[HSE] melt-quenched amorphous La₀.₁₈₁₈Si₀.₁₈₁₈O₀.₆₃₆₄, carbon dopant on an oxygen site, mean over sites (remark: this method failed its lab check; a learned potential made the glass): transition level above valence band (+2/+1) = 2.52 eV, transition level below conduction band (+2/+1) = 3.31 eV, transition level above valence band (+1/0) = 3.11 eV, transition level below conduction band (+1/0) = 2.72 eV, transition level above valence band (0/-1) = 3.38 eV, transition level below conduction band (0/-1) = 2.46 eV
[r²SCAN+rVV10 with HSE06 band edges] P6/mmm AlB2(10-11) on Ia-3d Y3Al5O12(110) (remark: this method failed a lab check: a barrier's change between two metals on one substrate): electron barrier = 1.39 eV, hole barrier = 4.86 eV
[r²SCAN+rVV10] La₆PdTe₅ in C2/m, no. 12 (remark: metallic, and in good metals electrons carry most of the heat): bulk over shear modulus = 2.20, longitudinal sound speed = 3.76 km/s, transverse sound speed = 2.00 km/s, mean sound speed = 2.23 km/s, Debye temperature = 208 K, minimum lattice thermal conductivity = 0.42 W/(m K)
[HSE] Sr₂Ge₃O₈ in C2/m, no. 12, Sr 3d5/2 photoelectron line: binding energy from the valence band top = 129.07 eV